DFT results

Task: estimate the r2SCAN result for Cu2LaKSb2 in P-3m1.
Answer: unit cell volume (Z = 1) 163.1 Å³

Task: estimate the r2SCAN+rVV10 result for Cs3SO4F in P-43m.
Answer: unit-cell volume 203.0 Å³, number of atoms in the cell 9 and volume per atom 22.55 Å³

Task: estimate the PET-OMat-S (machine-learned potential) result for Co5NiAl6 in Cmmm.
Answer: cell volume 280.4 Å³, number of atoms in the cell 24 and volume per atom 11.68 Å³

Q: What does r2SCAN give for SnTaP3O12 in R3c?
A: The unit cell volume (hexagonal axes, Z = 6) is 1464 Å³.

Q: What does r2SCAN+U give for Fe8TaO4(PO4)7 in P1?
A: The unit cell volume is 817.4 Å³ and the number of atoms in the cell is 48.

Q: What does r2SCAN+D3(BJ)-ATM give for SnO2 in I-42d?
A: The unit cell volume is 259.4 Å³ and the number of atoms in the cell is 12.

Task: estimate the AM05 result for ordered Ta0.5Nb0.5SiP in P4mm.
Answer: volume of the unit cell 88.44 Å³, number of atoms in the cell 6 and volume per atom 14.74 Å³

Task: estimate the PET-MAD-S 1.6 (machine-learned potential) result for ScGaAl2N4 in P4mm.
Answer: unit cell volume 75.04 Å³ and number of atoms in the cell 8

Q: What does r2SCAN+rVV10 give for Sc2ClF5 in C2/m?
A: The unit-cell volume is 501.1 Å³ and the number of formula units Z is 4.

Task: estimate the HISS+SOC result for In2GeS in I-42d.
Answer: cell volume 435.4 Å³, number of formula units Z 4 and volume per atom 27.21 Å³

Q: What does r2SCAN give for beta-VAgO3 in Cm?
A: The cell volume V (40 atoms) is 498.4 Å³.

Task: estimate the r2SCAN+rVV10 result for Zn2GeTe4 in I-42m.
Answer: unit-cell volume 422.9 Å³ and number of formula units Z 2